DFT results

* NaCl-type gadolinium bismuthide: r2SCAN maximum local magnetic moment 7.10 μB, saturation magnetization 0.00 T, unsigned degree of spin polarisation at E$_F$ 0.00 %, energy gain of the FM state over the most stable alternative spin configuration -11 meV per magnetic atom
* Na$_2$Te (sodium telluride) in Fm$\bar{3}$m, No. 225, geometry from r2SCAN plus rVV10 nonlocal correlation: LC-ωPBE calculated bandgap 7.33 eV